First-principles data

We ran r2SCAN shifted to the HSE06 gap on monoclinic rubidium mercury palladium fluoride (RbHgPdF6) [C2, No. 5] and found that its n (λ = 589 nm, E at 18° to c) is 1.54, its refractive index at 589 nm in a direction 20° from the a axis is 1.62 and its b-axis refractive index at 589 nm is 1.63.
We ran r2SCAN+rVV10 shifted to the HSE06 gap on trigonal rubidium calcium yttrium chloride (RbCaYCl6) [P-31c, No. 163] and found that its refractive index at 589 nm (E ⊥ c) is 1.64 and its index of refraction for c-polarized light (589 nm) is 1.63.
When orthorhombic cerium plutonium nitride (Ce2PuN4) [Pbam, No. 55] is calculated with r2SCAN shifted to the HSE06 gap, the refractive index na at 589 nm is 3.35, the b-axis refractive index at 589 nm is 2.94 and the index of refraction for c-polarized light (589 nm) is 3.05.
When Tl6SeS2 [P31m] is calculated with r2SCAN+rVV10 shifted to the HSE06 gap, the refractive index at 589 nm (E ⊥ c) is 4.32 and the index of refraction for c-polarized light (589 nm) is 5.07.
When BaBi(SeO3)2Cl [Cmc21] is calculated with r2SCAN shifted to the HSE06 gap, the refractive index na at 589 nm is 2.09, the b-axis refractive index at 589 nm is 2.03 and the index of refraction for c-polarized light (589 nm) is 2.02.
We ran r2SCAN shifted to the HSE06 gap on monoclinic sodium lithium zirconium selenide (Na3LiZr2Se6) [C2/m, No. 12] and found that its RI (λ = 589 nm, ⊥ ab plane) is 2.76, its b-axis refractive index at 589 nm is 3.20 and its refractive index na at 589 nm is 3.23.
We ran r2SCAN shifted to the HSE06 gap on monoclinic BiCm3O3 [C2/m, No. 12] and found that its principal refractive index at 589 nm approximately along b* is 3.33, its refractive index at 589 nm in a direction 14° from the a axis is 3.42 and its n (λ = 589 nm, E at 42° to c) is 4.29.
We ran r2SCAN+rVV10 shifted to the HSE06 gap on CsPrTiSe4 [P21/m] and found that its principal refractive index at 589 nm (axis nearly normal to the ab plane) is 2.53, its b-axis refractive index at 589 nm is 2.69 and its refractive index at 589 nm in a direction 3° from the a axis is 2.73.
We ran r2SCAN+rVV10 shifted to the HSE06 gap on C10H6Br2 [Pnma] and found that its refractive index na at 589 nm is 1.84, its b-axis refractive index at 589 nm is 2.33 and its index of refraction for c-polarized light (589 nm) is 2.60.
When matlockite-type CaIF [P4/nmm] is calculated with r2SCAN shifted to the HSE06 gap with spin–orbit coupling, the refractive index at 589 nm (E ⊥ c) is 1.99 and the index of refraction for c-polarized light (589 nm) is 1.88.
We ran r2SCAN shifted to the HSE06 gap on YAg2SbS4 [P2/m] and found that its refractive index at 589 nm in a direction 5° from the a axis is 4.06, its principal refractive index at 589 nm (axis nearly normal to the ab plane) is 4.53 and its b-axis refractive index at 589 nm is 4.66.
When rhombohedral PbMg(CO3)2 [R-3, No. 148] is calculated with r2SCAN shifted to the HSE06 gap with spin–orbit coupling, the refractive index at 589 nm (E ⊥ c) is 1.94 and the index of refraction for c-polarized light (589 nm) is 1.74.
When monoclinic TlGeBrF2 [P2_1/m, No. 11] is calculated with r2SCAN+rVV10 shifted to the HSE06 gap, the principal refractive index at 589 nm (axis nearly normal to the ab plane) is 1.94, the b-axis refractive index at 589 nm is 1.99 and the refractive index at 589 nm in a direction 5° from the a axis is 2.29.
When CsRb2InI4 [P2/m] is calculated with r2SCAN+rVV10 shifted to the HSE06 gap, the principal refractive index at 589 nm (axis nearly normal to the ab plane) is 1.94, the b-axis refractive index at 589 nm is 1.95 and the refractive index at 589 nm in a direction 8° from the a axis is 1.95.
We ran r2SCAN+rVV10 shifted to the HSE06 gap on rhombohedral potassium plutonium bromide (KPuBr6) [R-3, No. 148] and found that its refractive index at 589 nm (E ⊥ c) is 2.09 and its index of refraction for c-polarized light (589 nm) is 1.81.
When monoclinic Ag(HF2)2F2 [C2/m, No. 12] is calculated with r2SCAN+rVV10 shifted to the HSE06 gap, the n (λ = 589 nm, E at 12° to c) is 1.87, the refractive index for 589 nm light polarised at an angle of 8° to the b-axis is 1.90 and the principal refractive index at 589 nm (axis close to the bc-plane normal) is 2.10.
When monoclinic barium gallium titanium oxide (BaGa2TiO6) [C2/c, No. 15] is calculated with r2SCAN shifted to the HSE06 gap, the b-axis refractive index at 589 nm is 1.80, the refractive index along a* (λ = 589 nm) is 1.81 and the index of refraction for c-polarized light (589 nm) is 1.90.
We ran r2SCAN shifted to the HSE06 gap on Cs2CdSnF6 [P4/mmm] and found that its refractive index at 589 nm (E ⊥ c) is 1.79 and its index of refraction for c-polarized light (589 nm) is 1.77.
When monoclinic sodium iron rhodium oxide (Na2FeRhO4) [P2/m, No. 10] is calculated with r2SCAN+U shifted to the HSE06 gap, the RI (λ = 589 nm, ⊥ ab plane) is 2.04, the b-axis refractive index at 589 nm is 2.39 and the refractive index na at 589 nm is 2.47.
We ran r2SCAN shifted to the HSE06 gap on rhombohedral lithium lead magnesium chloride (Li2PbMgCl6) [R3, No. 146] and found that its refractive index at 589 nm (E ⊥ c) is 1.89 and its index of refraction for c-polarized light (589 nm) is 1.87.
We ran r2SCAN+U+rVV10 shifted to the HSE06 gap on monoclinic thallium manganese iron chloride (Tl2MnFeCl6) [C2/m, No. 12] and found that its principal refractive index at 589 nm (axis nearly normal to the ab plane) is 2.04, its b-axis refractive index at 589 nm is 2.05 and its refractive index at 589 nm in a direction 10° from the a axis is 2.06.
When tetragonal lead palladium chloride (PbPdCl4) [I-4m2, No. 119] is calculated with r2SCAN shifted to the HSE06 gap with spin–orbit coupling, the refractive index at 589 nm (E ⊥ c) is 2.26 and the index of refraction for c-polarized light (589 nm) is 2.04.
When rhombohedral Hf2V3Os intermetallic [R-3m, No. 166] is calculated with DFT (PBEsol) (remark: doubtful: two programs disagree under PBEsol), the n(589 nm) is 3.171, the k (589 nm) is 4.132 and the k (193 nm) is 2.243.
When Cs3Na2I5 [Immm] is calculated with r2SCAN shifted to the HSE06 gap with spin–orbit coupling, the refractive index na at 589 nm is 1.84, the b-axis refractive index at 589 nm is 1.85 and the index of refraction for c-polarized light (589 nm) is 1.85.
We ran r2SCAN shifted to the HSE06 gap on PbVO2(SeO3)F [Pbca] and found that its refractive index na at 589 nm is 2.09, its b-axis refractive index at 589 nm is 2.26 and its index of refraction for c-polarized light (589 nm) is 2.07.
We ran r2SCAN shifted to the HSE06 gap on triclinic Cs2Pd(NO2)2Cl2 [P-1, No. 2] and found that its refractive index for 589 nm light polarised at an angle of 49° to the b-axis is 1.63, its n (λ = 589 nm, E at 13° to c) is 1.75 and its refractive index at 589 nm in a direction 45° from the a axis is 1.85.
When monoclinic Li4V2OF7 [Cm, No. 8] is calculated with r2SCAN+U shifted to the HSE06 gap, the b-axis refractive index at 589 nm is 0.37, the refractive index along a* (λ = 589 nm) is 1.52 and the index of refraction for c-polarized light (589 nm) is 1.56.